Hf3HF11 [Iba2] / r2SCAN / net magnetic moment μ: 0.00 μ_B/atom